DFT results

Compound	Space group	Theory	Result
S5 Te1 Zn6	Cm, monoclinic	DFT (PBEsol)	volume of the unit cell (Z = 2) 493.1 Å³
As1 Cs1 O2	Pbcm, orthorhombic	DFT (PBEsol)	unit cell volume 354.1 Å³; number of formula units Z 4